Calculations on MgAu2F8 (space group C2/m) with HSE06+D3(BJ) yield a conventional cell volume (22 atoms) of 307.4 Å³.

Calculations on NiAs-type AlAs (space group P63/mmc) with sX-LDA yield a conventional cell volume (Z = 2) of 69.04 Å³.